Simulation summary

GFN1-xTB (tight binding) predicts that Ga6P4SbAs (Pm, monoclinic) has a unit cell volume of 284.0 Å³ and a number of atoms in the cell of 12.
LAK gives BaCd4La (F-43m, cubic) a unit cell volume (Z = 4) of 736.7 Å³.
DFT (r2SCAN) gives Na3Au (Fm-3m, cubic) a unit cell volume of 382.5 Å³ and a number of atoms in the cell of 16.
DFT (r2SCAN) gives Co6H (P-31m) a unit cell volume (7 atoms) of 65.87 Å³.
PET-OMat-S (machine-learned potential) predicts that Nb5WMn4 (P4/mmm, tetragonal) has a unit cell volume of 150.9 Å³ and a number of atoms in the cell of 10.
DFT (PBEsol) predicts that InGaO3 (R3c, rhombohedral) has a unit cell volume (hexagonal axes) of 331.9 Å³ and a number of formula units Z of 6.
SCAN+rVV10 predicts that Sr4PBiO (I4mm, tetragonal) has a unit cell volume (Z = 2) of 406.8 Å³.
MEAM (force field) predicts that FeCoNi2 (Pmm2, orthorhombic) has a unit cell volume of 90.07 Å³, a number of formula units Z of 2 and a volume per atom of 11.26 Å³.